Calculated properties

CaSiH₆ (space group F-43m) by r²SCAN+rVV10 -> conventional cell volume (Z = 4) 311.7 Å³